Simulation summary

Formula & Symmetry & Functional & Remark & Birefringence at 589 nm (if below the direct band gap) & Refractive index at 589 nm (for photon energies below the direct gap) \\
\hline
BaPrAuS3 & Cmcm & r2SCAN+rVV10 with independent particles and HSE06's gap, at 589 nm & 4f levels left out & 0.093 & 2.76 \\